Simulation summary

We ran DFT-r2SCAN on the Ti interstitial (Ti<sub>i</sub>) in amorphous La<sub>20</sub>Al<sub>20</sub>O<sub>60</sub> (mean across sites) (remark: the same calculation in HSE06 failed its lab check; a learned potential made the glass) and found that its (+4/+3) thermodynamic transition level above the valence band edge is 2.09 eV, its (+3/+2) thermodynamic transition level above the valence band edge is 3.03 eV, its (+2/+1) thermodynamic transition level above the valence band edge is 3.36 eV, its (+1/0) thermodynamic transition level above the valence band edge is 3.65 eV, its (+3/+1) thermodynamic transition level above the valence band edge is 3.20 eV and its (+2/0) thermodynamic transition level above the valence band edge is 3.50 eV.
When an O vacancy (VO) in MgBaO<sub>2</sub> (Cmcm) (Wyckoff site 4a, x = 0, y = 0, z = 0) is calculated with DD-RSH-CAM (remark: further charges may be stable), the (+2/+1) thermodynamic transition level above the valence band edge is 3.41 eV, the (+2/+1) thermodynamic transition level below the conduction band edge is 2.83 eV, the (+1/0) thermodynamic transition level above the valence band edge is 4.47 eV and the (+1/0) thermodynamic transition level below the conduction band edge is 1.77 eV.
We ran r2SCAN with HSE06 band edges on Li replacing Mg (LiMg) in ZnMg<sub>5</sub>O<sub>6</sub> (C2/m) (4g site at (0, 0.33, 0)) (remark: further charges may be stable) and found that its (0/-1) thermodynamic transition level above the valence band edge is 1.12 eV and its (0/-1) thermodynamic transition level below the conduction band edge is 4.38 eV.
When Li replacing Mg (LiMg) in MgSrB<sub>2</sub>O<sub>5</sub> (P2<sub>1</sub>/c) is calculated with DFT-HSE06 (remark: further charges may be stable), the (0/-1) thermodynamic transition level above the valence band edge is 0.94 eV and the (0/-1) thermodynamic transition level below the conduction band edge is 5.68 eV.
When In replacing Cd (InCd) in Cd<sub>4</sub>SeS<sub>3</sub> (Pmn2<sub>1</sub>) (site 4b, x/a = 0.24, y/b = 0.66, z/c = 0.98) is calculated with r2SCAN+rVV10 with HSE06 band edges, the (+1/0) thermodynamic transition level above the valence band edge is 2.02 eV and the (+1/0) thermodynamic transition level below the conduction band edge is 0.03 eV.
When C on Si's site next to S on C's site in 4H-SiC (P63mc) is calculated with DFT-r2SCAN (remark: C_Si–S_C can rearrange into a lower defect), the (+1/0) thermodynamic transition level above the valence band edge is 1.98 eV.
When Zn on the Ba site (ZnBa) in ZnBa<sub>2</sub>N<sub>2</sub> (I4/mmm) is calculated with DFT-HSE06, the (+2/0) thermodynamic transition level above the valence band edge is 0.21 eV and the (+2/0) thermodynamic transition level below the conduction band edge is 1.07 eV.
When an O vacancy (VO) in orthorhombic lanthanum yttriate (Pnma) (crystallographic site 8d, x/a = 0.19, y/b = 0.57, z/c = 0.69) is calculated with r2SCAN with HSE06 band edges (remark: further charges may be stable), the (+2/+1) thermodynamic transition level above the valence band edge is 3.27 eV, the (+2/+1) thermodynamic transition level below the conduction band edge is 3.05 eV, the (+1/0) thermodynamic transition level above the valence band edge is 4.28 eV, the (+1/0) thermodynamic transition level below the conduction band edge is 2.03 eV, the (0/-1) thermodynamic transition level above the valence band edge is 5.31 eV and the (0/-1) thermodynamic transition level below the conduction band edge is 1.00 eV.
We ran DFT-HSE06 on La replacing Ca (LaCa) in TiCa<sub>2</sub>O<sub>4</sub> (Pnma) (on the 4c site with fractional coordinates (0.22, 0.25, 0.49)) (remark: further charges may be stable) and found that its (+1/0) thermodynamic transition level above the valence band edge is 5.08 eV and its (+1/0) thermodynamic transition level below the conduction band edge is 0.75 eV.
We ran DFT-HSE06 on an O vacancy (VO) in amorphous Y<sub>40</sub>O<sub>60</sub> (mean across sites) (remark: this method failed its lab check; a learned potential made the glass) and found that its (+2/+1) thermodynamic transition level above the valence band edge is 4.01 eV and its (+2/+1) thermodynamic transition level below the conduction band edge is 1.19 eV.
When O replacing As (OAs) in SnZnAsP (I2<sub>1</sub>2<sub>1</sub>2<sub>1</sub>) is calculated with r2SCAN with HSE06 band edges, the (+1/-1) thermodynamic transition level above the valence band edge is 0.65 eV and the (+1/-1) thermodynamic transition level below the conduction band edge is 0.49 eV.
When Se on the B site (SeB) in CuBSe<sub>2</sub> (Pna2<sub>1</sub>) is calculated with r2SCAN with HSE06 band edges, the (-2/-3) thermodynamic transition level above the valence band edge is 1.94 eV and the (-2/-3) thermodynamic transition level below the conduction band edge is 0.67 eV.
When interstitial H in Li4UO5 (I4/m) is calculated with DD-RSH-CAM, the (+1/0) thermodynamic transition level above the valence band edge is 2.95 eV and the (+1/0) thermodynamic transition level below the conduction band edge is 2.86 eV.
We ran DFT-HSE06 on a vanadium vacancy (Vac<sub>V</sub>) in ScVO<sub>4</sub> (scandium orthovanadate) (Cmcm) (remark: further charges may be stable) and found that its (+2/+1) thermodynamic transition level above the valence band edge is 1.75 eV, its (+2/+1) thermodynamic transition level below the conduction band edge is 2.88 eV, its (+1/0) thermodynamic transition level above the valence band edge is 1.93 eV, its (+1/0) thermodynamic transition level below the conduction band edge is 2.70 eV, its (0/-1) thermodynamic transition level above the valence band edge is 2.82 eV and its (0/-1) thermodynamic transition level below the conduction band edge is 1.81 eV.
We ran r2SCAN with HSE06 band edges on an O vacancy (VO) in AgMoO<sub>6</sub>P (P2<sub>1</sub>/c) (Wyckoff position 4e at (0.04, 0.16, 0.76)) and found that its (+2/+1) thermodynamic transition level above the valence band edge is 1.78 eV and its (+2/+1) thermodynamic transition level below the conduction band edge is 1.57 eV.
We ran DD-RSH-CAM on Si on the B site (SiB) in CaSiB<sub>2</sub>O<sub>6</sub> (R-3) and found that its (+1/-1) thermodynamic transition level above the valence band edge is 7.41 eV and its (+1/-1) thermodynamic transition level below the conduction band edge is 2.85 eV.
When Te on Br's site in KInBr3 (P-3) (site 6g at 0.09 0.39 0.12) is calculated with DFT-HSE06, the (+1/-1) thermodynamic transition level above the valence band edge is 1.73 eV and the (+1/-1) thermodynamic transition level below the conduction band edge is 1.59 eV.
We ran DFT-HSE06 on S on the Zn site (SZn) in Zn<sub>2</sub>CdS<sub>3</sub> (Cc) (Wyckoff site 4a, x = 0.0, y = 0.25, z = 0.5) and found that its (+2/+1) thermodynamic transition level above the valence band edge is 0.17 eV, its (+2/+1) thermodynamic transition level below the conduction band edge is 2.65 eV, its (+1/0) thermodynamic transition level above the valence band edge is 0.82 eV, its (+1/0) thermodynamic transition level below the conduction band edge is 2.00 eV, its (0/-1) thermodynamic transition level above the valence band edge is 1.89 eV and its (0/-1) thermodynamic transition level below the conduction band edge is 0.93 eV.
When the F-Ti pair (FO–TiHf) in monoclinic hafnium(IV) oxide is calculated with DFT-HSE06, the (+1/0) thermodynamic transition level above the valence band edge is 3.29 eV, the (+1/0) thermodynamic transition level below the conduction band edge is 2.39 eV, the (0/-1) thermodynamic transition level above the valence band edge is 4.93 eV and the (0/-1) thermodynamic transition level below the conduction band edge is 0.76 eV.
We ran r2SCAN with HSE06 band edges on Li replacing Ca (LiCa) in Ca<sub>3</sub>(BO<sub>3</sub>)<sub>2</sub> (tricalcium borate) (R-3c) (remark: further charges may be stable) and found that its (0/-1) thermodynamic transition level above the valence band edge is 1.56 eV and its (0/-1) thermodynamic transition level below the conduction band edge is 5.19 eV.
We ran DFT-HSE06 on Ti on Al's site next to Zr on Al's site in wurtzite AlN (P63mc) and found that its (-1/-2) thermodynamic transition level above the valence band edge is 5.51 eV and its (-1/-2) thermodynamic transition level below the conduction band edge is 0.09 eV.
We ran DFT-HSE06 on Sb replacing Te (SbTe) in Bi<sub>2</sub>TeO<sub>6</sub> (P2<sub>1</sub>/c) and found that its (+1/-1) thermodynamic transition level above the valence band edge is 0.94 eV and its (+1/-1) thermodynamic transition level below the conduction band edge is 3.98 eV.
We ran r2SCAN+rVV10 with HSE06 band edges on a Fe-for-Tb substitution in trigonal Tb2SiCl2 (P-3m1) (remark: 4f levels left out) and found that its (0/-1) thermodynamic transition level above the valence band edge is 0.15 eV and its (0/-1) thermodynamic transition level below the conduction band edge is 0.04 eV.
We ran r2SCAN with HSE06 band edges on P replacing Si (PSi) in Ag<sub>2</sub>SiSe<sub>3</sub> (P2<sub>1</sub>/c) (remark: further charges may be stable) and found that its (+1/-1) thermodynamic transition level above the valence band edge is 0.90 eV and its (+1/-1) thermodynamic transition level below the conduction band edge is 0.78 eV.